Simulation summary

triclinic C16H24Cl2N2O4 [No. 2] | r²SCAN+rVV10 | elastic constant (C11) 24.4 GPa | elastic constant (C12) 14.1 GPa | elastic constant (C13) 13.8 GPa | elastic constant (C22) 31.0 GPa | elastic constant (C23) 14.7 GPa | elastic constant (C33) 32.9 GPa
tetragonal InFeCu2Te4 [No. 82] | r²SCAN+rVV10 | elastic constant (C11) 71.8 GPa | elastic constant (C12) 46.9 GPa | elastic constant (C13) 47.0 GPa | elastic constant (C33) 70.9 GPa | elastic constant (C44) 24.9 GPa | elastic constant (C66) 25.0 GPa